Simulation summary

DFT-PBE run on SnHfSi2O8 (I-4m2) finished: cell volume V (Z = 2) = 263.7 Å³